crystal  space group  functional  γ [mJ/(mol K²)]
intermetallic HfZrCoNi  Amm2, No. 38  PBEsol+DMFT  8.328
intermetallic WRh  Pmma, No. 51  PBEsol+DMFT  3.452
HfTi2Te6 (hafnium titanium telluride)  P-31c, No. 163  PBEsol+DMFT  12.177
MgTiFe4  F-43m  PBEsol+DMFT  91.14